Computed values

formula & space group & system & functional & ΔEf(q = +1) with the Fermi energy at the VBM [eV] & ΔEf(q = 0) with the Fermi energy at the VBM [eV] & ΔEf(q = -1) with the Fermi energy at the VBM [eV] \\
\hline
Ag2 S4 Si1 Sr1 & I222, #23 & substitutional F impurity at the S site, growth conditions most conducive to defect formation & r²SCAN with HSE06 band edges & 0.87 & 2.24 & 2.92 \\